Computed values

Formula  Symmetry  System  Theory  Remark  Result
tetragonal Hg4TeSe2S  #121  -  HSE06  -  theoretical electronic band gap 0.00 eV
Cmcm YSi(010)/Pbcn AlTaO4(010) junction, lattice match 2  -  -  r2SCAN+rVV10  this method failed a lab check: work of separation  separation work 1.73 J/m²
Zr2SSeTe2  P3m1  at 0.5 GPa  rVV10  -  density of states within about 0.2 eV of the Fermi energy 0.244 states/eV per atom
tetragonal YTeF  #129  T/K = 300  r2SCAN+rVV10  -  phonon thermal conductivity along the a axis 2.5 W/m·K; lattice thermal conductivity κ_l in the b direction 2.5 W/m·K; c-axis phonon thermal conductivity k_ph 0.98 W/m·K